First-principles data

Li5CrI8 (#65) was studied in r²SCAN+U+rVV10, where its b-axis hole effective mass equals 1.3 m_0, its effective hole mass parallel to a equals 1.4 m_0 and its c-axis hole effective mass equals 2.3 m_0. Within rev-vdW-DF2, Sb2Te3 (#166) ((10-10)-plane biaxial strain: -0.75%) is found to have an electronic DOS in a window of about ±0.2 eV centered on the Fermi energy of 0.296 states/eV per atom, an E(ε) − E(0) of 0.471 meV per atom and a mean in-plane stress σ∥ (positive = tensile) of -0.286 GPa. Within r²SCAN, a (0001)-oriented Na2LiTaNb2O6 surface (#187) is found to have a surface energy per unit area of 0.88 J m⁻². Within r²SCAN, Y3Zn11 (#71) is found to have an Y phonon band center of 131 cm⁻¹ and a Zn phonon band center of 138 cm⁻¹. Within revPBE0, LT-TiPtGe (-1% [111] uniaxial strain) is found to have a theoretical smallest direct gap of 3.241 eV. Hf3Ru4Ga (#47) was studied in r²SCAN, where its mean Bader basin volume V_Bader of Hf equals 12.4 Å3, its mean Bader basin volume V_Bader of Ru equals 19.4 Å3 and its mean Bader basin volume V_Bader of Ga equals 13.0 Å3. Ca2Zn4Ga3Ge (P-4m2) was studied in r²SCAN, where its E_form equals -0.37 eV/atom. Within r²SCAN, CsZn2(BO3)Cl2 (#155) is found to have a conduction-band density-of-states effective mass of 0.49 m_0, a conduction-band effective DOS at 300 K of 8.7e+18 per cm³, an energy separation to the next conduction band of 2.19 eV, an effective hole mass of 2.2 m_0, a mh* (DOS) of 5.5 m_0 and a VB effective density of states at 300 K of 3.2e+20 per cm³. Within r²SCAN, SrMg6Zn2 (#123) is found to have a Sr-4d N(EF) per eV per Sr atom of 0.86 and a Zn-3d N(EF) per eV per Zn atom of 0.006. BaAg5Al7 (#44) was studied in r²SCAN, where its principal EFG component Vzz at the Ba site equals 2.04 ×10²¹ V/m², its η of the EFG at Ba equals 0.84, its Ba quadrupolar coupling magnitude equals 11.6 MHz and its maximum barium nuclear quadrupole resonance (NQR) frequency equals 6.48 MHz. Within r²SCAN, HfVFe4 (#216) is found to have a volume of 13.6 A^3/atom. Within r²SCAN with HSE06 band edges, a Li dopant on a Sr site (LiSr) in tetragonal SrZrO3 (#140) (remark: further charges may be stable; The perfect crystal gains by a distortion that a defect or a carrier set off in another calculation, so it is probably unstable at 0 K, and these numbers are for the undistorted form) is found to have an E_ZPL (electron capture, initial charge 0) of 4.19 eV, a PL peak position for radiative electron capture by the 0 charge state of 3.14 eV and an emission FWHM at 300 K for electron capture in charge state 0 of 0.65 eV. Within r²SCAN, Mn6CoRu5 (Immm) is found to have a DOS at EF of 0.58 per eV per atom. Within r²SCAN+rVV10, amorphous Al82Ti13Ta5 oxide (remark: a learned potential made the glass) is found to have a high-frequency dielectric constant of 3.24 and a static dielectric constant of 10.8. Within r²SCAN, against HSE06's band edges, interstitial F (F_i) in PdSi64 (#215) is found to have a donor level below the CBM of 0.21 eV, an acceptor charge transition level referenced to the VBM of 0.91 eV and an energy separation between the deepest defect level and the nearest band edge of 0.21 eV. A S dopant on a Cl site (SCl) in Rb2TiCl4Br2 (#139) (on 1 of 16 sublattice sites) was studied in SevenNet-0 (machine-learned potential), where its substitution energy equals 1.94 eV.